DFT results

Calculations on HPC-Bi2O3 with r2SCANh yield a net magnetisation of 0.00 μB per formula unit. Calculations on tetragonal Na4Bi3 (I4/mmm, #139) with vdW-DF3-opt2 yield a magnetic moment of 0.00 μB per formula unit. With r²SCAN, we obtain for rhombohedral CdInPSe (R3m, #160) a net magnetic moment of 0.00 μB per formula unit. With r²SCAN, we obtain for hexagonal YRh5 (P6/mmm, #191) (remark: the magnetic order is undecided) a total spin moment of 0.00 μB/formula unit. With r²SCAN, we obtain for tetragonal LaUTe4 (P4mm, #99) (remark: the magnetic order is undecided) a magnetic moment of 2.9 μB/formula unit. With r²SCAN, we obtain for TaVH3 (P4/nmm) a total spin moment of 0.00 μB per formula unit. With r2SCAN+rVV10, we obtain for Rb2UTe3 (C2/m) a net magnetic moment of 0.00 μB/formula unit. Calculations on trigonal Sr2H3Br (P-3m1, #164) with r²SCAN yield a net magnetic moment of 0.00 μB/formula unit. Calculations on Rh2PbBi3 (Pm) with r²SCAN yield a net moment per formula unit of 0.00 μB. Calculations on rhombohedral Bi2Te3 (R-3m) with vdW-DF-cx yield a net magnetic moment of 0.00 μB/formula unit. With HSE, we obtain for cubic MnBiO3 (Pm-3m, #221) (remark: another spin order may be lower) a magnetic moment of 3.96 μB per formula unit. With r²SCAN, we obtain for HfAsN3 (C2/m) a magnetic moment of 0.00 μB per formula unit.